Simulation summary

We ran r²SCAN shifted to the HSE06 gap on N4Ta2Zn in No. 227 and found that its long-wavelength refractive index is 3.15, its optical permittivity ε_opt is 9.90, its refractive index at 589 nm is 3.66, its E_onset (direct absorption, α = 1/μm) is 1.16 eV, its calculated absorption onset relative to the band gap is 0.03 eV and its E_onset (direct absorption, α = 10/μm) is 2.26 eV.

When AgScF5 in Immm is calculated with r²SCAN shifted to the HSE06 gap, the long-wavelength refractive index is 1.60, the optical permittivity ε_opt is 2.57, the refractive index at 589 nm is 1.66, the long-wavelength Δn is 0.176, the birefringence (λ = 589 nm) is 0.243 and the Abbe's number is 9.7.

When Ca3MoO6 in No. 148 is calculated with r²SCAN shifted to the HSE06 gap, the long-wavelength refractive index is 2.05, the optical permittivity ε_opt is 4.19, the refractive index at 589 nm is 2.12, the long-wavelength Δn is 0.028, the birefringence (λ = 589 nm) is 0.031 and the Abbe's number is 19.

We ran r²SCAN shifted to the HSE06 gap on BiNaO8S2 in No. 11 and found that its long-wavelength refractive index is 1.75, its optical permittivity ε_opt is 3.06, its refractive index at 589 nm is 1.77, its long-wavelength Δn is 0.062, its birefringence (λ = 589 nm) is 0.064 and its Abbe's number is 44.

We ran r²SCAN+rVV10 shifted to the HSE06 gap on LaSbSrTe in No. 160 and found that its long-wavelength refractive index is 3.01, its optical permittivity ε_opt is 9.04, its refractive index at 589 nm is 3.52, its long-wavelength Δn is 0.119, its birefringence (λ = 589 nm) is 0.125 and its E_onset (direct absorption, α = 1/μm) is 1.47 eV.

We ran r²SCAN+U shifted to the HSE06 gap on BaNiO8Se2 in No. 148 and found that its long-wavelength refractive index is 1.81, its optical permittivity ε_opt is 3.26, its refractive index at 589 nm is 1.83, its long-wavelength Δn is 0.057, its birefringence (λ = 589 nm) is 0.061 and its Abbe's number is 48.

When AgCl4Sc in No. 12 is calculated with r²SCAN+rVV10 shifted to the HSE06 gap, the long-wavelength refractive index is 1.90, the optical permittivity ε_opt is 3.60, the refractive index at 589 nm is 1.95, the long-wavelength Δn is 0.136, the birefringence (λ = 589 nm) is 0.174 and the Abbe's number is 22.

We ran r²SCAN+rVV10 shifted to the HSE06 gap on Cl8K4LiRb3 in No. 12 and found that its long-wavelength refractive index is 1.56, its optical permittivity ε_opt is 2.42, its refractive index at 589 nm is 1.57, its long-wavelength Δn is 0.002, its birefringence (λ = 589 nm) is 0.002 and its Abbe's number is 50.

We ran r²SCAN+rVV10 shifted to the HSE06 gap on HPbSe in No. 14 and found that its long-wavelength refractive index is 3.05, its optical permittivity ε_opt is 9.31, its refractive index at 589 nm is 3.92, its long-wavelength Δn is 0.912, its birefringence (λ = 589 nm) is 1.785 and its E_onset (direct absorption, α = 1/μm) is 1.83 eV.

When Al2B2O7Sr in No. 155 is calculated with r²SCAN shifted to the HSE06 gap, the long-wavelength refractive index is 1.52, the optical permittivity ε_opt is 2.32, the refractive index at 589 nm is 1.54, the long-wavelength Δn is 0.041, the birefringence (λ = 589 nm) is 0.043 and the Abbe's number is 71.

When Au3Ho3Sb4 in No. 220 is calculated with r²SCAN shifted to the HSE06 gap (remark: 4f levels left out), the long-wavelength refractive index is 4.60, the optical permittivity ε_opt is 21.1, the refractive index at 589 nm is 5.45, the E_onset (direct absorption, α = 1/μm) is 1.27 eV, the calculated absorption onset relative to the band gap is 0.31 eV and the E_onset (direct absorption, α = 10/μm) is 1.62 eV.

We ran r²SCAN shifted to the HSE06 gap on CoH6NaZn in No. 149 and found that its long-wavelength refractive index is 1.91, its optical permittivity ε_opt is 3.67, its refractive index at 589 nm is 1.96, its long-wavelength Δn is 0.222, its birefringence (λ = 589 nm) is 0.250 and its Abbe's number is 27.

When CuPS3 in C2/m is calculated with r²SCAN shifted to the HSE06 gap, the long-wavelength refractive index is 2.47, the optical permittivity ε_opt is 6.12, the refractive index at 589 nm is 2.72, the long-wavelength Δn is 0.230, the birefringence (λ = 589 nm) is 0.345 and the E_onset (direct absorption, α = 1/μm) is 2.33 eV.

When CsBiMgI6 in P312 is calculated with r²SCAN+rVV10 shifted to the HSE06 gap, the long-wavelength refractive index is 2.09, the optical permittivity ε_opt is 4.36, the refractive index at 589 nm is 2.22, the long-wavelength Δn is 0.064, the birefringence (λ = 589 nm) is 0.092 and the Abbe's number is 10.

When Tb3CuSnSe7 in P63 is calculated with r²SCAN shifted to the HSE06 gap, the long-wavelength refractive index is 2.82, the optical permittivity ε_opt is 7.97, the refractive index at 589 nm is 3.20, the long-wavelength Δn is 0.009, the birefringence (λ = 589 nm) is 0.087 and the E_onset (direct absorption, α = 1/μm) is 2.20 eV.

We ran r²SCAN+rVV10 shifted to the HSE06 gap on C7H6N4NiS2 in No. 14 and found that its long-wavelength refractive index is 1.82, its optical permittivity ε_opt is 3.33, its refractive index at 589 nm is 1.88, its long-wavelength Δn is 0.225, its birefringence (λ = 589 nm) is 0.263 and its Abbe's number is 18.